Calculated properties

trigonal HfZrS2Se2 (space group P3m1); rVV10; cell volume: 146.5 Å³; number of formula units Z: 1
monoclinic SrRu2Ga5 (space group C2/m); HISS; cell volume: 294.5 Å³; number of atoms in the cell: 16